We ran revTPSS on cubic Mg$_2$Ge and found that its volume of the conventional unit cell (12 atoms) is 250.9 Å³.
We ran DFT (PBE) on ZrTi3VN5 (I4mm) and found that its conventional cell volume (20 atoms) is 201.0 Å³ and its volume per atom is 10.05 Å³.
When Ti$_4$SiC$_5$ (R3m, no. 160) is calculated with GFN1-xTB (tight binding) (remark: doubtful: it relaxed to a cell whose proportions differ from the given one's by over 8%), the unit cell volume (hexagonal axes, Z = 3) is 331.2 Å³.
When OsScGe$_2$ (Pbam, no. 55) is calculated with r2SCAN meta-GGA, the cell volume V is 786.7 Å³ and the number of formula units Z is 12.
We ran r2SCAN meta-GGA on Co2InAg3Al4 (Amm2) and found that its unit cell volume (Z = 2) is 301.2 Å³ and its volume per atom is 15.06 Å³.
We ran HSE06 hybrid DFT on SrTeF$_6$ (C2/m, no. 12) and found that its unit cell volume (16 atoms) is 363.3 Å³.
We ran DFT (PBE) on MnNiTi2O6 (R3) and found that its unit-cell volume (hexagonal axes) is 316.6 Å³, its number of formula units Z is 3 and its volume per atom is 10.55 Å³.
We ran DFT-LDA on Al$_4$ZnCdO$_8$ (R3m, no. 160) and found that its unit cell volume (hexagonal axes) is 413.9 Å³, its number of formula units Z is 3 and its volume per atom is 9.855 Å³.
We ran HSE06 hybrid DFT on Cd$_4$S$_3$Te (R3m, no. 160) and found that its volume of the unit cell (hexagonal axes) is 665.7 Å³ and its number of atoms in the cell is 24.
We ran PET-OMAD-S (machine-learned potential) on WIr$_2$TaO$_8$ (Cmm2, no. 35) (remark: doubtful: it relaxed to a cell whose proportions differ from the given one's by over 8%) and found that its unit-cell volume (24 atoms) is 266.7 Å³.
We ran r2SCAN+rVV10 on Pt$_2$VSnSe$_8$ (P2/m, no. 10) and found that its volume of the conventional unit cell is 267.8 Å³, its number of atoms in the cell is 12 and its volume per atom is 22.32 Å³.
We ran r2SCAN+rVV10 on CrK$_2$Se$_3$ (C2/c, no. 15) and found that its cell volume is 676.8 Å³ and its number of atoms in the cell is 24.
When Cs$_2$SeI$_4$ (I4/mmm, no. 139) is calculated with DFT-LDA, the volume of the conventional unit cell (Z = 2) is 639.2 Å³.
When zinc-blende CdTe (F$\bar{4}$3m, no. 216) is calculated with DFT (PBEsol), the volume of the unit cell is 274.2 Å³ and the number of formula units Z is 4.
We ran r2SCAN meta-GGA on TaU$_2$ (P6/mmm, no. 191) and found that its cell volume (Z = 1) is 57.42 Å³ and its volume per atom is 19.14 Å³.
We ran r2SCAN+rVV10 on Ta2Ru2SiGe (Pm) and found that its conventional cell volume is 89.92 Å³ and its number of atoms in the cell is 6.